{"compound": "AlNaGe", "space_group": "P4/nmm", "method": "DFT-PBEsol", "unit cell volume (6 atoms) [Å³]": 126.4}
{"compound": "CdIr2Ba", "space_group": "R-3m", "method": "DFT-PBEsol", "unit cell volume (hexagonal axes) [Å³]": 304.5, "number of formula units Z": 3, "volume per atom [Å³]": 25.38}
{"compound": "SnCoF6", "space_group": "R-3", "method": "PET-OMat-S (machine-learned potential)", "unit cell volume (hexagonal axes) [Å³]": 347.7, "number of formula units Z": 3}
{"compound": "Sn4Se3S3", "space_group": "P2/m", "method": "DFT (LDA)", "unit cell volume [Å³]": 231.7, "number of formula units Z": 1}